Simulation summary

compound; method; remark; result
P213 PtAl(100) on Pnma GeS(001); r2SCAN+rVV10; this method failed a lab check: work of separation; work per unit area to separate the interface into two free surfaces 0.81 J/m^2
Cd(0001) bonded to calcium hexaboride-structured YB6(111); r2SCAN+rVV10; -; "reversible work per unit area to separate the interface into two free surfaces 0.79 J/m^2; interfacial work of adhesion (bounded above by 2γ of the metal) 0.79 J/m^2; contact angle θ 43 degrees; interface spacing 2.41 angstrom"
R-3m RbNdSe2(0001) on F-43m InP(111)B; r2SCAN+rVV10; -; "work per unit area to separate the interface into two free surfaces 0.763 J/m^2; shortest film–substrate distance 2.85 angstrom; interface dipole barrier -3.48 eV"
Pm-3m CoAl(100)/Pm-3m ScF3(100), fit 3; r2SCAN+rVV10; this method failed a lab check: work of separation; work per unit area to separate the interface into two free surfaces 1.23 J/m^2